DFT results

With PET-MAD-S 1.6 (machine-learned potential), we obtain for scheelite-type CaSeO₄ a conventional cell volume of 296.7 Å³ and a number of atoms in the cell of 24. With DFT (r2SCAN), we obtain for Ag₈Al [P3̄1m, trigonal] a conventional cell volume (Z = 1) of 153.3 Å³. Calculations on BaAgGa [P213] with DFT (r2SCAN) yield a conventional cell volume of 348.1 Å³ and a number of formula units Z of 4. With SevenNet-0 (machine-learned potential), we obtain for Ga₆P₅As [R3, rhombohedral] a conventional cell volume (hexagonal axes, Z = 3) of 766.7 Å³. Calculations on half-Heusler TiCoSb with DFT (r2SCAN) yield a conventional cell volume (12 atoms) of 200.5 Å³. With Stillinger-Weber (force field), we obtain for Zn₄S₃Te [Amm2, orthorhombic] a conventional cell volume (16 atoms) of 355.5 Å³. With r2SCAN+SOC, we obtain for Sc2Au2CuAg [I4/mmm] a conventional cell volume (24 atoms) of 418.9 Å³. With hybrid DFT (HSE06), we obtain for Ag3Cu3P2S8 [P1] a conventional cell volume (Z = 1) of 313.9 Å³.